We ran PBEsol on CrAu5 in Pmmm (remark: doubtful: it relaxed to a cell whose proportions differ from the given one's by over 8%) and found that its magnetic moment is 0.00 μB/formula unit.
We ran r2SCAN on BeZnP4 in P4_1 and found that its magnetic moment is 0.00 μB/formula unit.
When shandite-type Ni3Sn2S2 in R-3m is calculated with r2SCAN+rVV10, the magnetic moment is 0.00 μB/formula unit.
When La2CuMn3Ge4 in P-4m2 is calculated with PBE (remark: other calculations of this phase find no net moment), the magnetic moment is 3.47 μB/formula unit.
When Ta4AlC2 in Cmcm is calculated with r2SCAN, the magnetic moment is 0.00 μB/formula unit.
When KCd2Sb2 in I4/mmm is calculated with r2SCAN+rVV10, the magnetic moment is 0.00 μB/formula unit.
When Mn2CoAl2B2 in Cmmm is calculated with PBEsol (remark: other calculations of this phase find no net moment), the magnetic moment is 0.92 μB/formula unit.
We ran r2SCAN on BaZn3ScGaO7 in P63mc and found that its magnetic moment is 0.00 μB/formula unit.
When L12 FePd3 is calculated with PBE, the magnetic moment is 4.31 μB/formula unit.
We ran r2SCAN+rVV10 on RbNaO in R-3m and found that its magnetic moment is 0.00 μB/formula unit.
We ran HSE06 on Ba2MnZn2Sb2O2 in I4/mmm (remark: other calculations of this phase find no net moment) and found that its magnetic moment is 4.99 μB/formula unit.
We ran r2SCAN+U on MnPd3O6 in P2/m (remark: the magnetic order is undecided) and found that its magnetic moment is 3.06 μB/formula unit.
When Mg4Mn5(AsO4)6 in P2_1/c is calculated with r2SCAN+U, the magnetic moment is 0.00 μB/formula unit.
We ran r2SCAN+rVV10 on UTiC2 in Pnma and found that its magnetic moment is 0.00 μB/formula unit.
We ran r2SCAN on SrBe2P2 in I4/mmm and found that its magnetic moment is 0.00 μB/formula unit.
We ran r2SCAN on GaAl2CrS6 in C2/c and found that its magnetic moment is 3.0 μB/formula unit.